{"compound": "AgSn3Te4", "space_group": "Pm-3m", "method": "r2SCAN", "volume of the unit cell [Å³]": 240.9, "number of formula units Z": 1, "volume per atom [Å³]": 30.11}
{"compound": "MgPt2Al", "space_group": "P4/mmm", "method": "PBEsol", "volume of the unit cell (Z = 1) [Å³]": 59.40, "volume per atom [Å³]": 14.85}
{"compound": "CrC16S7F48", "space_group": "Cm", "method": "r²SCAN+rVV10", "volume of the unit cell (Z = 2) [Å³]": 1886}
{"compound": "ordered W0.5Mo0.5O3", "space_group": "P4/mmm", "method": "PET-OMAD-S (machine-learned potential)", "volume of the unit cell (8 atoms) [Å³]": 109.7}
{"compound": "TiSn3O8", "space_group": "Cmmm", "method": "rigid-ion Morse (force field)", "volume of the unit cell [Å³]": 277.9, "number of formula units Z": 2, "volume per atom [Å³]": 11.58}
{"compound": "RbCdIrCl6", "space_group": "C2", "method": "HSE06", "volume of the unit cell (18 atoms) [Å³]": 545.5}
{"compound": "BaMnCoP2", "space_group": "P4/mmm", "method": "r2SCAN", "volume of the unit cell [Å³]": 389.4, "number of formula units Z": 4, "volume per atom [Å³]": 19.47}
{"compound": "CsTaCl3", "space_group": "P6_3/mmc", "method": "r2SCAN", "volume of the unit cell (10 atoms) [Å³]": 276.9, "volume per atom [Å³]": 27.69}
{"compound": "bismuth selenide", "space_group": "C2/m", "method": "r²SCAN+rVV10", "volume of the unit cell (Z = 4) [Å³]": 577.6}
{"compound": "YVSi2S2", "space_group": "P4mm", "method": "SevenNet-0 (machine-learned potential)", "volume of the unit cell (6 atoms) [Å³]": 103.8}
{"compound": "CsAuO", "space_group": "I4/mmm", "method": "r²SCAN+rVV10", "volume of the unit cell (Z = 8) [Å³]": 624.7}
{"compound": "copper(II) nitrate", "space_group": "Fdd2", "method": "r²SCAN+U+rVV10", "volume of the unit cell (Z = 8) [Å³]": 1001}
{"compound": "VAl", "space_group": "Cmmm", "method": "PBEsol", "volume of the unit cell [Å³]": 55.41, "number of atoms in the cell": 4, "volume per atom [Å³]": 13.85}
{"compound": "Li4SeBr2", "space_group": "R3m", "method": "r²SCAN+rVV10", "volume of the unit cell (hexagonal axes, Z = 3) [Å³]": 431.3}
{"compound": "NaBaGaH6", "space_group": "F-43m", "method": "r2SCAN", "volume of the unit cell [Å³]": 452.2, "number of atoms in the cell": 36}
{"compound": "Pb2Zr6N5", "space_group": "R-3m", "method": "r²SCAN+rVV10", "volume of the unit cell (hexagonal axes) [Å³]": 607.2, "number of atoms in the cell": 39}
{"compound": "Sc2V9O12", "space_group": "P-3m1", "method": "r²SCAN+U", "volume of the unit cell [Å³]": 244.3, "number of formula units Z": 1, "volume per atom [Å³]": 10.62}
{"compound": "Ga4PAs3", "space_group": "P-43m", "method": "PBEsol", "volume of the unit cell [Å³]": 176.0, "number of formula units Z": 1}
{"compound": "RbLaF4", "space_group": "I4_1/amd", "method": "r2SCAN", "volume of the unit cell [Å³]": 435.1, "number of formula units Z": 4, "volume per atom [Å³]": 18.13}
{"compound": "Pb5STe4", "space_group": "C2/m", "method": "SevenNet-l3i5 (machine-learned potential)", "volume of the unit cell [Å³]": 670.9, "number of formula units Z": 2}
{"compound": "MgPtNiAl", "space_group": "F-43m", "method": "r²SCAN+rVV10", "volume of the unit cell (Z = 4) [Å³]": 218.2}
{"compound": "YbPO4", "space_group": "I41/a", "method": "r2SCAN", "volume of the unit cell (24 atoms) [Å³]": 251.8, "volume per atom [Å³]": 10.49}
{"compound": "gallium tribromide", "space_group": "P2_1/c", "method": "PBEsol", "volume of the unit cell (Z = 4) [Å³]": 546.9}
{"compound": "Au2BrI", "space_group": "P-421m", "method": "r²SCAN+D3(BJ)", "volume of the unit cell [Å³]": 238.8, "number of formula units Z": 2}